- TaNbN2 (space group Pmma): DFT-r2SCAN unit cell volume 85.18 Å³, number of atoms in the cell 8
- Ga2Sn2S5 (space group Pna21): PBE+D3 volume of the unit cell (Z = 4) 829.4 Å³
- Sr2Ag2C12Se3 (space group P3): r²SCAN+rVV10 cell volume V 286.9 Å³, number of formula units Z 1, volume per atom 15.10 Å³
- cubic scandium oxide: DFT-r2SCAN volume of the conventional unit cell 951.2 Å³, number of formula units Z 16, volume per atom 11.89 Å³
- RuRh (space group P4/mmm): optB86b-vdW volume of the unit cell (Z = 1) 27.31 Å³, volume per atom 13.65 Å³
- hexagonal lanthanum oxide: SCAN cell volume V 81.45 Å³, number of formula units Z 1
- BaCdCu4O6 (space group C2/m): DFT-PBEsol (remark: doubtful: it relaxed to a cell whose proportions differ from the given one's by over 8%) unit cell volume (Z = 2) 315.9 Å³, volume per atom 13.16 Å³
- CsTlF2 (space group P4/mmm): DFT-PBE unit-cell volume 105.0 Å³, number of atoms in the cell 4
- NaPtAs (space group P213): DFT-r2SCAN conventional cell volume (12 atoms) 268.6 Å³
- TaRe2 (space group P-3m1): PET-OMat-S (machine-learned potential) unit cell volume 48.03 Å³, number of formula units Z 1
- CsAlTe2 (space group I4/mcm): PET-MAD-S 1.6 (machine-learned potential) volume of the conventional unit cell 601.9 Å³, number of formula units Z 4, volume per atom 37.62 Å³
- Ba6MgHg (space group I4/mmm): PET-OMat-S (machine-learned potential) conventional cell volume 833.7 Å³, number of formula units Z 2
- InB7N8 (space group Imm2): PBE+D3(BJ) cell volume V (Z = 2) 329.9 Å³
- HgSnSe3 (space group C222): r²SCAN+rVV10 cell volume 1801 Å³, number of atoms in the cell 60
- YCl (space group R-3m): OFR2 cell volume (hexagonal axes, 12 atoms) 331.0 Å³
- L12 NiAu3 (space group Pm-3m): vdW-DF-C09 unit cell volume 62.11 Å³, number of formula units Z 1
- UO2Cl2 (space group R-3m): rVV10 unit cell volume (hexagonal axes, 15 atoms) 296.3 Å³
- Ag8SnSe6 (space group Pmn21): HSEsol (remark: it relaxed far from the starting structure) cell volume 672.0 Å³, number of formula units Z 2, volume per atom 22.40 Å³
- FePb2C6As6 (space group P-31m): DFT (LDA) conventional cell volume 294.8 Å³, number of formula units Z 1
- CoCu (space group P2/m): PET-OMat-S (machine-learned potential) unit cell volume 68.04 Å³, number of atoms in the cell 6, volume per atom 11.34 Å³
- La4N2O3 (space group C2/m): DFT-r2SCAN unit cell volume 348.3 Å³, number of formula units Z 2, volume per atom 19.35 Å³
- MnFe5Al2 (space group P-4m2): DFT-r2SCAN volume of the unit cell 100.1 Å³, number of atoms in the cell 8, volume per atom 12.51 Å³
- Li2VAlO4 (space group Pmmn): DFT-PBEsol volume of the conventional unit cell (Z = 2) 154.9 Å³, volume per atom 9.680 Å³
- YNiB2 (space group Amm2): DFT-PBEsol conventional cell volume 106.4 Å³, number of formula units Z 2
- Ta2Nb3Ag (space group Cmmm): DFT-r2SCAN cell volume V 214.2 Å³, number of formula units Z 2
- ScZr5Ru4 (space group P4/mmm): DFT-r2SCAN unit-cell volume 186.5 Å³, number of atoms in the cell 10, volume per atom 18.65 Å³
- Sr3Ca (space group Pm-3m): PET-OMAD-S (machine-learned potential) cell volume V (4 atoms) 195.3 Å³
- Ga3Al5N7Sb (space group P3m1): vdW-DF2 volume of the conventional unit cell 222.5 Å³, number of formula units Z 1
- La2PtAlGe2 (space group Imm2): PET-OMAD-S (machine-learned potential) unit cell volume (12 atoms) 273.5 Å³, volume per atom 22.79 Å³
- BaMg2Bi2 (space group I4/mmm): DFT-HSE06 cell volume (Z = 2) 324.4 Å³
- La8Sc7RhO24 (space group P-1): DFT-HSE06 volume of the unit cell (Z = 1) 524.4 Å³
- AuIn3As2Se2 (space group P-4m2): SG4 unit cell volume 221.0 Å³, number of atoms in the cell 8